DFT results

SrLa₂B₁₅H₂ (I4/mmm) | r2SCAN meta-GGA | cell volume V 832.0 Å³ | number of formula units Z 4 | volume per atom 10.40 Å³
ordered GeTe₀.₇₅S₀.₂₅ (Pc) | r²SCAN+rVV10 | cell volume V 417.1 Å³ | number of atoms in the cell 16 | volume per atom 26.07 Å³
ordered PbS₀.₆Te₀.₄ (R3̄m) | DFT (PBEsol) | volume of the conventional unit cell (hexagonal axes) 854.5 Å³ | number of atoms in the cell 30
Ti₂MnCoIr₂Al₂ (P4̄m2) | r2SCAN meta-GGA | unit cell volume (8 atoms) 111.3 Å³
Cs₂BaPb₂Te₄ (C2/m) | r2SCAN meta-GGA | cell volume 810.2 Å³ | number of atoms in the cell 18
Nb₃MoCo₈ (P4̄m2) | DFT (PBE) | cell volume 150.9 Å³ | number of formula units Z 1 | volume per atom 12.57 Å³
Na3TaO4 (P2/c) | r2SCAN meta-GGA | volume of the unit cell 192.5 Å³ | number of atoms in the cell 16
Mn₂PI (P3m1) | rVV10 | volume of the unit cell (4 atoms) 97.01 Å³ | volume per atom 24.25 Å³
Sr₂Au₁₅Sb₂ (R3̄m) | r2SCAN meta-GGA | unit-cell volume (hexagonal axes) 1180 Å³ | number of formula units Z 3 | volume per atom 20.70 Å³
Fe₃Zn₂Sn (P3̄m1) | PET-OMat-S (machine-learned potential) | volume of the conventional unit cell 81.88 Å³ | number of atoms in the cell 6
PtTh₃Te₂ (P4/mmm) | r²SCAN+rVV10 | unit-cell volume (Z = 1) 161.2 Å³
SrLa₁₅Ni₈O₂₄F₁₆ (P1) | r²SCAN+U | unit-cell volume 855.7 Å³ | number of atoms in the cell 64 | volume per atom 13.37 Å³